We ran r2SCAN on Ru1 V2 W1 (P4/mmm, No. 123) and found that its distance between the nearest vanadium and ruthenium atoms is 2.62 Å and its distance between the nearest vanadium and tungsten atoms is 2.63 Å. We ran r2SCAN on H6 Na1 Rh1 Sr1 (F-43m, No. 216) and found that its distance between the nearest rhodium and hydrogen atoms is 1.66 Å, its distance between the nearest sodium and hydrogen atoms is 2.64 Å and its distance between the nearest strontium and hydrogen atoms is 2.64 Å. When Ta4NbRu (P4/mmm) is calculated with r2SCAN, the distance between the nearest tantalum and ruthenium atoms is 2.77 Å and the distance between the nearest tantalum and niobium atoms is 2.83 Å. When Cr3 Cu1 O8 (C2/m, No. 12) is calculated with r²SCAN+U, the distance between the nearest chromium and oxygen atoms is 1.61 Å and the distance between the nearest copper and oxygen atoms is 1.98 Å.